DFT results

According to GW (G₀W₀@LDA), zinc-blende aluminum antimonide has a calculated smallest direct gap of 2.081 eV. In experiments on it, the smallest direct gap is 2.2 eV (Gamma-point gap).